First-principles data

cubic cesium thallium iridium chloride (Cs2TlIrCl6) (space group Fm-3m, #225), element: Cs by r²SCAN, harmonic => root-mean-square displacement of Cs along one axis at 298 K by r2SCAN 0.197 Å